compound & space group & case & functional & Ead of N using RPBE [eV] & Ead of O using RPBE [eV] & DFT-RPBE ΔΔE_ads(N − O) [eV] \\
\hline
YCoAsO (001) & P4/nmm & slab: large & RPBE & 0.18 & -2.05 & 2.226 \\